Computed values

compound & space group & case & method & remark & result \\
\hline
Sc$_{2}$V$_{2}$O$_{7}$ & Fd$\bar{3}$m, no. 227 & - & r2SCAN+U & - & electron effective mass 0.59 m₀ \\
Li$_{3}$Ni(BO$_{3}$)$_{2}$ & P$\bar{1}$, no. 2 & - & r2SCAN+U & - & hull distance 79 meV atom⁻¹; theoretical density 2.80 g/cm³ \\
LaNiRuGe$_{2}$ & I$\bar{4}$m2, no. 119 & - & DFT-r2SCAN & - & total magnetic moment per atom 0.0 μB per atom \\
FrAcS$_{2}$ & R$\bar{3}$m, no. 166 & - & r2SCAN+rVV10 & - & calculated direct gap E$_{g}$^dir 2.99 eV; calculated band-gap energy (incl. SOC) 2.83 eV; calculated SOC-corrected minimum direct gap 2.83 eV \\
CaZnAs & C2/m, no. 12 & - & DFT-r2SCAN & - & electron DOS effective mass 1.7 m₀; 300 K effective density of conduction-band states N$_{C}$ 5.4e+19 per cm³; energy difference between the first and second conduction bands 0.50 eV; hole effective mass m$_{p}$* 0.28 m₀; valence band DOS mass 0.57 m₀; N$_{V}$ (300 K) 1.1e+19 per cm³ \\
NbFeAs & F$\bar{4}$3m, no. 216 & - & revTPSS & - & V/N 15 Å³/atom \\
Sc$_{2}$Ni$_{6}$C & Fm$\bar{3}$m, no. 225 & - & DFT-r2SCAN & - & DOS at E$_{F}$ 0.72 per eV per atom \\
Sc$_{3}$Pd$_{2}$Mg$_{3}$Si & P$\bar{6}$2m, no. 189 & - & DFT-PBEsol & - & calculated band gap 0.0 eV \\
Pd$_{3}$SnSb$_{2}$ & P2$_{1}$/m, no. 11 & - & DFT-r2SCAN & - & reflectivity (450 nm) 56 %; reflectivity (550 nm) 60 %; reflectivity (633 nm) 64 %; reflectivity (650 nm) 65 % \\
TiO$_{2}$–SiO$_{2}$–Nb$_{2}$O$_{5}$ glass (87 mol% TiO$_{2}$, 9.3 mol% SiO$_{2}$, 3.6 mol% Nb$_{2}$O$_{5}$) & - & - & DFT-r2SCAN & a learned potential made the glass & dielectric constant κ (static) 26.695 \\
Mg$_{2}$CuGa$_{2}$ & C2/m, no. 12 & - & DFT-r2SCAN & - & V$_{zz}$ at the Cu nucleus 2.27 ×10²¹ V/m²; electric field gradient asymmetry η at the copper nucleus 0.35; magnitude of the Cu quadrupole coupling constant 12.1 MHz; highest nuclear quadrupole resonance frequency of copper 6.16 MHz \\
K$_{2}$RaSnPo$_{4}$ & I$\bar{4}$2m, no. 121 & - & r2SCAN+rVV10 & - & hull distance 0.0 meV atom⁻¹; E$_{coh}$ 3.05 eV atom⁻¹; theoretical density 6.52 g/cm³; formation energy with SOC -0.893 eV atom⁻¹ \\
Y$_{3}$MoO$_{6}$ & R$\bar{3}$, no. 148 & - & r2SCAN+U & - & Curie-Weiss temperature θ$_{CW}$ -2.8 K \\
KCdSb & P4/nmm & at 300 K & r2SCAN+rVV10 & - & cubic force at classical thermal amplitudes (% of harmonic) 26; percentage share of four-phonon interactions in the scattering of heat-conducting phonons 10; wave-like tunneling share of κ$_{L}$ in percent 6 \\
Li(O$_{2}$)$_{4}$ & R$\bar{3}$m, no. 166 & - & DFT-r2SCAN & - & shear modulus μ 11.2 GPa; elastic modulus (E) 28.3 GPa; Poisson's ratio 0.26; theoretical density 2.05 g/cm³; hydrostatic bulk modulus 19.2 GPa; elastic anisotropy index Aᵁ 0.39 \\
SrMnSi$_{2}$O$_{6}$ & I4/m, no. 87 & - & r2SCAN+U & - & V/N 14 Å³/atom \\